Simulation summary

PbSn4S2Te3 in I4/mmm, no. 139
functional: r2SCAN+SOC
remark: doubtful: it includes the strain energy of another functional's geometry
energy of formation: -0.27 eV per atom

CaLa6Mg5 in Cmmm, no. 65
functional: r2SCAN
resistivity times mean free path along worst axis: 35.3 ×10⁻¹⁶ Ω m²

AcO(NO3) in Pmmn, no. 59
functional: HSE06
calculated band gap: 4.02 eV

interface between Mo2S3 and In2AsP (001)
functional: r2SCAN
interface energy: 0.48 J/m²

LiAg2PaS4 in P2/m
functional: r2SCAN
energy of formation: -1.11 eV per atom

Rb3K3SrI8 in R-3m, no. 166
functional: r2SCAN+rVV10
rms displacement at 298 K (I, c): 0.187 Å
rms displacement at 298 K (I, perpendicular to c): 0.190 Å

LuCo5 in P6/mmm, no. 191
functional: r2SCAN
net moment: 1.32 μB per atom

HfZr3Cu2 in P4mm, no. 99
functional: PET-OMAD-S (machine-learned potential)
energy of formation: -0.14 eV per atom

CsRbLa2O4 in P-6m2, no. 187
functional: PBEsol
calculated smallest direct gap: 3.073 eV

BaAg4Ge2 in Cmmm, no. 65
functional: r2SCAN
plasma frequency: 5.10 eV
rms Fermi velocity: 7.63 ×10⁵ m/s
resistivity times mean free path: 15.5 ×10⁻¹⁶ Ω m²
lowest plasma frequency: 4.51 eV
highest plasma frequency: 6.06 eV
resistivity times mean free path along best axis: 12.6 ×10⁻¹⁶ Ω m²

TbWB4 in Pbam, no. 55, temp. 300 K
functional: r2SCAN
lattice thermal conductivity within one 100 nm grain (a): 15 W/(m K)
lattice thermal conductivity within one 100 nm grain (b): 11 W/(m K)
lattice thermal conductivity within one 100 nm grain (c): 14 W/(m K)

TaN (10-11) [P-6m2]/Cu (111) [Fm-3m] interface, fit 3
functional: r2SCAN+rVV10
work of separation: 3.79 J/m²
shortest distance across: 2.54 Å
contact potential: -0.579 eV

Li4SnS4 in Pnma, no. 62
functional: r2SCAN
strongest infrared line: 365 cm-1
strongest infrared line's intensity: 454 km/mol
total infrared intensity: 3455 km/mol
highest polar longitudinal frequency: 475 cm-1

Nb2MnB4 in Immm, no. 71, double counting: fixed, bands: r2scan, kelvin: 600
functional: r2SCAN+DMFT at 600 K with a fixed double counting, paramagnetic
paramagnet's gap by DMFT: 0.0 eV
lasting local moment by DMFT: 1.75 μB
instantaneous local moment by DMFT: 2.52 μB

RbSrVF6 in Imma, no. 74
functional: HSE06
sizes of the largest moments within atomic spheres (V): 1.52 μB

Pd2Ag5Au4 in P2/m, no. 10
functional: r2SCAN
electrons per atom (filled shells, Pd 4d): 9.5
band centre from the Fermi level (filled shells, Pd 4d): -2.26 eV
electrons per atom (filled shells, Ag 4d): 9.9
band centre from the Fermi level (filled shells, Ag 4d): -4.54 eV
electrons per atom (filled shells, Au 5d): 9.8
band centre from the Fermi level (filled shells, Au 5d): -4.23 eV